DFT results

Task: estimate the HSE06+D3 result for tetragonal Mo3 S12 W1 in P4.
Answer: volume of the unit cell 382.5 Å³ and number of formula units Z 1